Computed values

- Hf3Lu4O12 (P-1, no. 2): r2SCAN mean longitudinal polar phonon 70 meV